First-principles data

YLa₃Sb₃ (C2) was studied in r2SCAN+rVV10, where its mean atoms-in-molecules (AIM) basin volume for La equals 25.3 Å3, its mean atoms-in-molecules (AIM) basin volume for Y equals 18.7 Å3 and its mean atoms-in-molecules (AIM) basin volume for Sb equals 41.0 Å3.
Within r2SCAN meta-GGA, Ba6Ru3O12Cl2 (P-3m1) is found to have a mean atoms-in-molecules (AIM) basin volume for Ba of 24.5 Å3, a mean atoms-in-molecules (AIM) basin volume for Ru of 10.0 Å3, a mean atoms-in-molecules (AIM) basin volume for O of 13.8 Å3 and a mean atoms-in-molecules (AIM) basin volume for Cl of 37.7 Å3.
AlTaGe (C2/c) was studied in r2SCAN meta-GGA, where its mean atoms-in-molecules (AIM) basin volume for Ta equals 18.0 Å3, its mean atoms-in-molecules (AIM) basin volume for Al equals 12.5 Å3 and its mean atoms-in-molecules (AIM) basin volume for Ge equals 18.0 Å3.
Within r2SCAN+rVV10, MgCaSrSbAs (Cmc2₁) is found to have a mean atoms-in-molecules (AIM) basin volume for Sr of 21.9 Å3, a mean atoms-in-molecules (AIM) basin volume for Ca of 15.1 Å3, a mean atoms-in-molecules (AIM) basin volume for Mg of 7.4 Å3, a mean atoms-in-molecules (AIM) basin volume for Sb of 52.4 Å3 and a mean atoms-in-molecules (AIM) basin volume for As of 49.3 Å3.
Al₄PdBa₂Si₃ (P-4m2) was studied in r2SCAN meta-GGA, where its mean atoms-in-molecules (AIM) basin volume for Ba equals 25.2 Å3, its mean atoms-in-molecules (AIM) basin volume for Pd equals 27.4 Å3, its mean atoms-in-molecules (AIM) basin volume for Al equals 10.9 Å3 and its mean atoms-in-molecules (AIM) basin volume for Si equals 31.1 Å3.
BiZrIrO6 (P-31c) was studied in r2SCAN meta-GGA, where its mean atoms-in-molecules (AIM) basin volume for Bi equals 17.8 Å3, its mean atoms-in-molecules (AIM) basin volume for Zr equals 10.2 Å3, its mean atoms-in-molecules (AIM) basin volume for Ir equals 11.5 Å3 and its mean atoms-in-molecules (AIM) basin volume for O equals 13.7 Å3.
Within r2SCAN+rVV10, AmKFr₂Cl₆ (Fm-3m) is found to have a mean atoms-in-molecules (AIM) basin volume for Fr of 47.3 Å3, a mean atoms-in-molecules (AIM) basin volume for K of 18.8 Å3, a mean atoms-in-molecules (AIM) basin volume for Am of 19.2 Å3 and a mean atoms-in-molecules (AIM) basin volume for Cl of 36.6 Å3.
Al₃Fe₄V₂ (P-3m1) was studied in r2SCAN meta-GGA, where its mean atoms-in-molecules (AIM) basin volume for V equals 10.6 Å3, its mean atoms-in-molecules (AIM) basin volume for Fe equals 16.2 Å3 and its mean atoms-in-molecules (AIM) basin volume for Al equals 8.4 Å3.
Nb₃MgO₈ (Cm) was studied in r2SCAN meta-GGA, where its mean atoms-in-molecules (AIM) basin volume for Mg equals 4.8 Å3, its mean atoms-in-molecules (AIM) basin volume for Nb equals 9.8 Å3 and its mean atoms-in-molecules (AIM) basin volume for O equals 15.3 Å3.
K2PbSnTe4 (I-42m) was studied in r2SCAN+rVV10, where its mean atoms-in-molecules (AIM) basin volume for K equals 21.9 Å3, its mean atoms-in-molecules (AIM) basin volume for Pb equals 30.4 Å3, its mean atoms-in-molecules (AIM) basin volume for Sn equals 24.4 Å3 and its mean atoms-in-molecules (AIM) basin volume for Te equals 46.1 Å3.
Within r2SCAN meta-GGA, Ga₂Ni (Fm-3m) is found to have a mean atoms-in-molecules (AIM) basin volume for Ni of 14.4 Å3 and a mean atoms-in-molecules (AIM) basin volume for Ga of 15.1 Å3.
C₁₁H₁₄ClNO (P-1) was studied in r2SCAN+rVV10, where its mean atoms-in-molecules (AIM) basin volume for C equals 9.2 Å3, its mean atoms-in-molecules (AIM) basin volume for H equals 6.3 Å3, its mean atoms-in-molecules (AIM) basin volume for O equals 16.3 Å3, its mean atoms-in-molecules (AIM) basin volume for N equals 13.9 Å3 and its mean atoms-in-molecules (AIM) basin volume for Cl equals 30.0 Å3.